DFT results

TaSn₂ (space group I4/mcm) was studied in r2SCAN-L, where its electronic DOS in a window of about ±0.4 eV centered on the Fermi energy equals 0.562 states/eV per atom. Within r2SCAN+rVV10, BaPdAs (space group P6̄m2) is found to have a Ba 5p PDOS per atom integrated over occupied states of 6.0, a centre of gravity of the occupied Ba 5p states with respect to the Fermi energy of -13.10 eV, a Pd 4d PDOS per atom integrated over occupied states of 9.4, a centre of gravity of the occupied Pd 4d states with respect to the Fermi energy of -2.71 eV, an As 4s PDOS per atom integrated over occupied states of 1.7 and a centre of gravity of the occupied As 4s states with respect to the Fermi energy of -10.40 eV. IrCuZn2 (space group I4/mmm) was studied in r2SCAN meta-GGA, where its Ir 5d PDOS per atom integrated over occupied states equals 8.6, its centre of gravity of the occupied Ir 5d states with respect to the Fermi energy equals -2.51 eV, its Cu 3d PDOS per atom integrated over occupied states equals 9.8, its centre of gravity of the occupied Cu 3d states with respect to the Fermi energy equals -3.23 eV, its Zn 3d PDOS per atom integrated over occupied states equals 10 and its centre of gravity of the occupied Zn 3d states with respect to the Fermi energy equals -7.43 eV. CrTeI (space group Pmmn) was studied in r2SCAN+rVV10, where its volume scaling exponent of the magnetic moment equals 0.14 and its bulk modulus (K) equals 18.7 GPa. Within r2SCAN+U, AcFe₂PaO₈ (space group I4̄m2) is found to have a conduction-band density-of-states effective mass of 9.0 m_e, an effective DOS Nc (T = 300 K) of 6.8e+20 per cm³, an E(next same-spin CB) − E(lowest CB) of 0.08 eV, a hole effective mass of 1.5 m_e, a mh* (DOS) of 2.2 m_e and a valence band effective density of states Nv at 300 K of 8e+19 per cm³. Within r2SCAN meta-GGA, a neutral Se vacancy in Dy3GaSe2 (space group Immm) (Se-rich) is found to have a ΔEf of 4.97 eV. V₁₂GaGe₃ (space group Pmmm) was studied in r2SCAN meta-GGA, where its unscreened plasma frequency equals 3.03 eV, its Fermi-surface rms average of vF equals 1.98 ×10⁵ m/s, its resistivity–mean free path product (ρλ) equals 11.5 ×10⁻¹⁶ Ω m², its ħω_p,min equals 2.99 eV, its max. plasma freq. equals 3.05 eV and its figure of merit ρλ along the optimal transport axis equals 11.3 ×10⁻¹⁶ Ω m². Within r2SCAN with HSE06 band edges, NbPd3 on ZnO(000-1) (remark: this method failed its lab check) is found to have an electron injection barrier of 0.25 eV and a hole injection barrier of 2.25 eV. Within r2SCAN+U+rVV10, V3SeI7 (space group P1) is found to have a hole effective mass at 22 degrees from the direction perpendicular to the ab plane of 1.3 m_e, a hole mass mh at 13° off the b-axis of 2.3 m_e and an effective hole mass along a direction tilted 18° from the normal to the b–c plane of 8.1 m_e. V₂Mn (space group I4/mmm) (-1.5% biaxial strain in the (110) plane) was studied in r2SCAN meta-GGA, where its mean atomic volume equals 11.9 A^3/atom. indium pyrosilicate (space group C2/m) (-1% uniaxial strain along [001]) was studied in DFT (PBEsol), where its strain energy equals 0.653 meV/atom and its axial stress under uniaxial loading (tensile positive) equals -1.424 GPa. Mg₄Ir₃Cu (space group I4/mmm) was studied in r2SCAN meta-GGA, where its worst-axis ρ0λ equals 14.0 ×10⁻¹⁶ Ω m². Within optB86b-vdW, Re₅Ga (space group Cmmm) is found to have an electronic DOS in a window of about ±0.2 eV centered on the Fermi energy of 0.952 states/eV per atom. Within r2SCAN with HSE06 band edges, a F atom occupying an O lattice site in monoclinic yttrium sesquioxide (site 4i at 0.03 0 0.66) is found to have a PL band width W(300 K) for hole capture by the 0 state of 0.59 eV. MgCd₂HgTe₄ (space group P3m1) (P3m1 order with 30% unlike pairs) was studied in r2SCAN meta-GGA, where its mean atomic volume equals 35.0 A^3/atom. Within rev-vdW-DF2, Ti₅Ir₃Ga₂ (space group P3m1) is found to have an electronic DOS in a window of about ±0.2 eV centered on the Fermi energy of 1.090 states/eV per atom. Within r2SCAN meta-GGA, Sc₂Zr₂BiSb (space group I4mm) is found to have a G of 38.2 GPa, an elastic modulus of 99.2 GPa, a Poisson's ratio (μ) of 0.30, a crystallographic density Dx of 7.05 g/cm3, a bulk modulus (K) of 81.8 GPa and a universal anisotropy index A^U of 0.59. Within r2SCAN+U, SrMnO₂Cl (space group Cmcm) is found to have a maximum sphere-projected spin moment of 3.20 μB. Na2CdSn (space group P63/mmc) was studied in r2SCAN + SOC (remark: The undoped crystal's own electrons and holes change the coefficient by 10 μV/K or more up to 10²⁰ per cm³ at 300 K, up to 10²⁰ at 600 K and up to 10²⁰ at 900 K, and the second set's often at heavier doping and lower temperature too. Those values, of which some even have their sign reversed, hang on the overlap, and on giving electrons and holes the same relaxation time. r2SCAN can close a real gap), where its σ/τ (undoped, 300 K) equals 19 ×10¹⁸ per Ω m s, its σ/τ (undoped, 600 K) equals 21 ×10¹⁸ per Ω m s and its σ/τ (undoped, 900 K) equals 24 ×10¹⁸ per Ω m s. the a-Ti₀.₈Si₀.₂O₁.₇₁N₀.₁₉/4H-SiC interface was studied in r2SCAN with hybrid band edges (remark: a learned potential made the glass; this method failed a lab check: barrier for electrons), where its CBO (Ti₀.₈Si₀.₂O₁.₇₁N₀.₁₉ relative to 4H-SiC) equals -0.226 eV. In the lab, unstrained CdS (P63mc) shows a band gap of 2.4 eV (295 K). wurtzite CdS (space group P63mc) (+2.25% shear strain between [0001] and [1-100]) was studied in r2SCAN meta-GGA, where its calculated energy band gap equals 1.59 eV. Within r2SCAN meta-GGA, Hf₄AuInN₂ (space group P6̄m2) is found to have a shortest Hf–N bond length of 2.24 Å, a shortest Hf–Au bond length of 2.90 Å and a shortest Hf–In bond length of 3.07 Å. amorphous Ge₁₀Sb₈Te₈₂ was studied in r2SCAN+rVV10 (remark: a learned potential made the glass), where its mass density ρm equals 5.68 g/cm3. Within DFT (PBEsol), rock-salt YN (space group Fm-3m) (+1.6% biaxial strain in the (110) plane) is found to have a lowest zone-centre optic mode frequency (negative when imaginary) of 125.7 1/cm. FrK₃I₄ (space group P2/c) was studied in r2SCAN+rVV10, where its mean atomic volume equals 47.3 A^3/atom. Within r2SCAN+U, Ca₃Cu₂Ni(PO₄)₄ (space group P2₁) is found to have a magnetization M of 0.08 Bohr magnetons per atom. Ba2LaAg5Se6 (space group C2/m) was studied in r2SCAN + SOC, where its intrinsic thermopower at 900 K equals -339 uV/K. BaRh2Ga2 (space group Fddd) was studied in r2SCAN meta-GGA, where its absorption cross section per unit volume of a small sphere in water from 400 to 700 nm equals 20 μm²/μm³ and its absorption cross section per unit volume of a small sphere in water from 700 to 1350 nm equals 5.2 μm²/μm³. strontium hexagallate magnetoplumbite was studied in r2SCAN meta-GGA, where its Pugh's ratio B/G equals 2.31, its longitudinal sound velocity vL equals 7.11 km/s, its vt equals 3.72 km/s, its Debye sound velocity vD equals 4.16 km/s, its ΘD equals 569 K and its lower limit of lattice thermal conductivity equals 1.7 W/m·K. Pd₂PtBi (space group Pmma) was studied in r2SCAN meta-GGA, where its L* value equals 82, its colour parameter a* equals 1, its CIELAB b* (+ yellow, − blue) equals 3 and its chroma (C*ab) equals 3. CaAuP (space group P6₃/mmc) was studied in r2SCAN meta-GGA, where its intensity reflection coefficient at 450 nm equals 43 %, its intensity reflection coefficient at 550 nm equals 48 %, its intensity reflection coefficient at 633 nm equals 48 % and its intensity reflection coefficient at 650 nm equals 46 %. FeRuRhGe (space group F-43m) was studied in HSE12, where its lowest zone-centre optic mode frequency (negative when imaginary) equals 202.2 1/cm.